{"compound": "cubic ordered Al0.75In0.25As", "space_group": "P-43m, cubic", "system": "pressure: 1.5 GPa", "method": "DFT (PBEsol)", "frequency of the lowest Γ-point optical mode (negative values denote imaginary frequencies) [cm^-1]": 62.48, "mean clamped-ion dielectric constant": 10.38, "isotropically averaged refractive index n(λ → ∞)": 3.222, "refractive index difference ne − no": 0.000}
{"compound": "monoclinic ScSb3Se4Te2", "space_group": "Cm, monoclinic", "method": "MACE-MPA-0+D3(BJ) (machine-learned potential)", "frequency of the lowest Γ-point optical mode (negative values denote imaginary frequencies) [cm^-1]": 46.46}